Computed values

Ag1 Al1 Se4 Zn2 (101) surface (I-42m, #121), half a layer of Ag termination above Se; r2SCAN; outer atoms move out from slab middle (Ag): -0.86 Å
Cs1 Cu1 S4 (011) surface (P2_12_12_1, #19), Cs termination above S; r2SCAN+rVV10; outer atoms move out from slab middle (Cs): -0.36 Å
Ga1 La1 N1 (0001) surface (R-3m, #166), N termination above La; r2SCAN; outer atoms move out from slab middle (N): -0.04 Å
Ge1 Se4 Yb2 (100) surface (P2_1/m, #11), Ge (out of YbGe) termination above 2 Se, Yb (out of YbGe) and Yb; r2SCAN+rVV10; outer atoms move out from slab middle (Ge): 0.03 Å
cadmium metagermanate ilmenite (10-11) surface (R-3, #148), O termination above Ge; r2SCAN; outer atoms move out from slab middle (O): 0.15 Å
delta-Ni3Sb (010) surface, half a layer of Ni termination above NiSb; r2SCAN; outer atoms move out from slab middle (Ni): -0.32 Å
Li3NbO4 (P2/c), (010) surface, ending in Li over LiO2; r2SCAN; outer atoms move out from slab middle (Li): -0.49 Å
cubic Pb2MgTeO6 (111) surface, half a layer of Mg termination above PbO3; r2SCAN; outer atoms move out from slab middle (Mg): -0.60 Å
PbPo (Fm-3m), (111) surface, ending in half a plane of Pb over Po; r2SCAN+rVV10; outer atoms move out from slab middle (Pb): -0.45 Å
A15 Zr3Au (110) surface, half a layer of Au termination above Zr; r2SCAN; outer atoms move out from slab middle (Au): -0.33 Å
2H-silver indium oxide (11-20) surface (P6_3/mmc, #194), AgInO2 termination above AgInO2; r2SCAN; outer atoms move out from slab middle (In): -0.15 Å; outer atoms move out from slab middle (Ag): -0.20 Å; outer atoms move out from slab middle (O): 0.01 Å
CdI2-type tin diselenide (0001) surface, Se termination above Sn; r2SCAN+rVV10; outer atoms move out from slab middle (Se): 0.00 Å
NbSbF10 (P-1), (01-4) surface, ending in 4 F (out of 7 F) over 3 F (out of 7 F) and Nb2Sb2F6; r2SCAN+rVV10; outer atoms move out from slab middle (F): 0.00 Å
Ba1 Ni1 Si2 (001) surface (Pmmn, #59), Ba termination above 2 Si; r2SCAN; outer atoms move out from slab middle (Ba): -0.11 Å
NiAs-type titanium monoselenide (10-11) surface, half a layer of Ti termination above Se; r2SCAN; outer atoms move out from slab middle (Ti): -0.65 Å
C3H5LiO4 (P21/c), (11-2) surface, ending in H (out of Li2H5CO) over Li2H4CO (out of Li2H5CO) and HO3; r2SCAN+rVV10; outer atoms move out from slab middle (H): 0.02 Å